Calculations on WFeIr2 (P4/mmm) with LDA yield a DOS within ~0.2 eV of E$_F$ of 0.629 states/eV per atom and a ⟨v$_F$⟩ of 4.160 10⁵ m/s.